Computed values

CrF2 [No. 14] by PBEsol => unit cell volume 78.06 Å³, number of atoms in the cell 6
Nb2TiHfLa4O6N6 [No. 1] by r2SCAN => unit cell volume 265.8 Å³, number of atoms in the cell 20, volume per atom 13.29 Å³
Nb5Si [Cmmm] by HSE06 => unit cell volume 204.5 Å³, number of formula units Z 2
UCr4C4 [I4/m] by r2SCAN => unit cell volume (Z = 2) 188.2 Å³
LiNbO3-type MgTiO3 [R3c] by SevenNet-0+D3(BJ) (machine-learned potential) => unit cell volume (hexagonal axes) 308.7 Å³, number of atoms in the cell 30
Ga2Mn2Y2B [No. 12] by PBEsol => unit cell volume 227.4 Å³, number of formula units Z 2
Ga2Ge2O7 [No. 227] by LDA => unit cell volume 822.5 Å³, number of formula units Z 8, volume per atom 9.346 Å³
HgPtC2N2 [No. 70] by r²SCAN+rVV10 => unit cell volume 800.6 Å³, number of atoms in the cell 48